Calculated properties

With r2SCAN, we obtain for YbFeB₄ (space group Pbam) a magnetization M of 0.00 μB/atom.

With r2SCAN+rVV10, we obtain for SrPrMgRuO6 (space group Pc) (remark: 4f moments left out) a magnetization M of 0.00 μB/atom.

Calculations on Mg₂GdPd (space group I4/mmm) with r2SCAN yield a magnetization M of 0.00 μB/atom.

Calculations on MnScN₂ (space group P2₁/c) with r2SCAN yield a magnetization M of 0.00 μB/atom.

Calculations on FeCo₃Ni₃ (space group R3m) with r2SCAN yield a magnetization M of 1.47 μB/atom.

Calculations on Sc₆AgTe₂ (space group Pnma) with r2SCAN yield a magnetization M of 0.09 μB/atom.

Calculations on CdPd₂F₆ (space group P1̄) with r2SCAN yield a magnetization M of 0.00 μB/atom.

With r2SCAN+U, we obtain for AlCrV₂O₆ (space group R3) a magnetization M of 0.10 μB/atom.